| Crystal | Space group | Functional | Result |
|---|---|---|---|
| Mn2CuGa | P4/nmm, no. 129 | r2SCAN+rVV10 | unit cell volume (8 atoms) 107.6 Å³ |
| InSiS3 | P-31m | HSE06+D3 | unit cell volume 221.9 Å³; number of atoms in the cell 10 |